Calculated properties

Crystal  Symmetry  Theory  Remark  Energy of mixing from BaO and BaS in the P63/mmc structure [meV/atom]
Ba<sub>2</sub>SO  No. 58  MS-B86bl  doubtful: it includes the strain energy of another functional's geometry  92.20